Simulation summary

Q: What does r2SCAN give for Pd2Cu3Zn2 in R-3m?
A: The heat of formation is -0.25 eV atom⁻¹.

Q: What does r²SCAN+U give for CoB2O4 in C2/c?
A: The heat of formation is -2.27 eV atom⁻¹.

Q: What does r2SCAN give for fluorite-type cobalt disilicide?
A: The heat of formation is -0.40 eV atom⁻¹.
When it is measured, the formation enthalpy is -24.6 kcal/mol (298 K).

Task: estimate the optB86b-vdW result for orthorhombic TlC2N3 in Cmcm, no. 63.
Answer: heat of formation 0.24 eV atom⁻¹